formula & symmetry & theory & formation energy from the elements [eV atom⁻¹] \\
\hline
Br2 I4 Ir1 Li1 Rb2 & C2/m, monoclinic & GGA-PBEsol & -1.1 \\
ordered Ga$_{0.5}$Al$_{0.5}$SiAs & P3m1, trigonal & r2SCAN+rVV10 & -0.3 \\